First-principles data

RPA@r2SCAN run on LaH3 [P63/mmc] finished: formation energy from the elements = -0.60 eV atom⁻¹
r²SCAN run on YAP (YAlO3) finished: formation energy from the elements = -3.65 eV atom⁻¹; vs measured: formation enthalpy = -1813.4 kJ/mol (perovskite, 298 K)
PBEsol run on VMo2AlC2 [P63/mmc] finished: formation energy from the elements = -0.35 eV atom⁻¹
r²SCAN run on V2CrRh [P4/mmm] finished: formation energy from the elements = -0.24 eV atom⁻¹
r2SCAN+rVV10 run on CdPdH2F8 [C2/m] finished: formation energy from the elements = -1.77 eV atom⁻¹
optB88-vdW run on MnW3B8 [Fmmm] (remark: not the ground state; doubtful: it includes the strain energy of another functional's geometry) finished: formation energy from the elements = -0.09 eV atom⁻¹
r²SCAN run on Ca6MgO7 [R-3] finished: formation energy from the elements = -3.13 eV atom⁻¹
r²SCAN run on V4InGaC2 [P-6m2] finished: formation energy from the elements = -0.51 eV atom⁻¹
r²SCAN run on Ba5SrZn4 [P4/mmm] finished: formation energy from the elements = -0.13 eV atom⁻¹
LAK run on Ag2MnSO6 [R3] (remark: doubtful: it includes the strain energy of another functional's geometry) finished: formation energy from the elements = -1.08 eV atom⁻¹
LDA run on D03 Fe3Ga finished: formation energy from the elements = -0.01 eV atom⁻¹
r²SCAN run on K3Mn2O8 [R-3m] finished: formation energy from the elements = -1.73 eV atom⁻¹
r2SCAN+rVV10 run on Ga2IrO5 [C2/c] finished: formation energy from the elements = -1.64 eV atom⁻¹
PET-OMat-S (machine-learned potential) run on W3ZrTi2N6 [P4/mmm] finished: formation energy from the elements = -0.78 eV atom⁻¹
PET-MAD-S 1.6 (machine-learned potential) run on HgZn7Te8 [P3m1] finished: formation energy from the elements = -0.54 eV atom⁻¹
r²SCAN run on La4SeS3Po2 [Cm] finished: formation energy from the elements = -2.22 eV atom⁻¹